When NaPd2AlO6 in Cm is calculated with r2SCAN+rVV10, the unit-cell volume (Z = 2) is 253.6 Å³. We ran PBEsol on SrBaHf2O6 in P4/mmm and found that its unit cell volume is 141.3 Å³ and its number of formula units Z is 1. When 1T-TaS2 in P-3m1 is calculated with r2SCAN+D3(BJ), the unit cell volume is 57.97 Å³ and the number of formula units Z is 1. When tetragonal BHg3N3 in P4/mmm is calculated with PBEsol, the cell volume is 98.92 Å³, the number of atoms in the cell is 7 and the volume per atom is 14.13 Å³. We ran LDA on cubic CdInLaY in F-43m and found that its unit-cell volume is 422.5 Å³ and its number of atoms in the cell is 16. We ran HISS on triclinic Ir2Ni2Rh3 in P-1 and found that its cell volume is 89.00 Å³ and its number of atoms in the cell is 7. When trigonal Nb2Os in P-3m1 is calculated with r2SCAN, the unit cell volume (Z = 1) is 49.25 Å³. We ran MACE-MPA-0 (machine-learned potential) on tetragonal Al2HfO6Sr in P4/mmm and found that its unit-cell volume (Z = 1) is 102.9 Å³.